First-principles data

compound; space group; case; functional; remark; surface energy [J/m2]
Br3F13Sr2(100) surface; P-1; -; r²SCAN; -; 0.1
CoPd(10-10) surface; P-3m1; 9.1 Å slab; r²SCAN; -; 1.7
FeCoAl2; Imma; (103) surface; r²SCAN; -; 2.3
AlRe5V3W(105) surface; I4/mmm; -; r²SCAN; -; 3.7
Bi2BrO4Tb(102) surface; P4/mmm; terminated by O over O and Bi; r²SCAN; -; 0.6
B5LiO10Pb(11-1) surface; P2_1/c; -; r²SCAN; -; 0.8
Au2BaGa2(100) surface; I4/mmm; 6.8 Å slab; r²SCAN; -; 0.8
ClCuO2Sr2(10-14) surface; R-3m; -; r²SCAN+rVV10; -; 0.7
tetragonal YOCl; P4/nmm; (100) surface, 5.8 Å film; optB88-vdW; doubtful: it includes the strain energy of another functional's geometry; 1.1
SnTi2(20-21) surface; P-62m; -; r²SCAN; perhaps lowered by a distortion; 1.4
HfO6Sn2(100) surface; Pnnm; -; r²SCAN; -; 1.4
B4N2O3(001) surface; Cmcm; -; r²SCAN; -; 0.1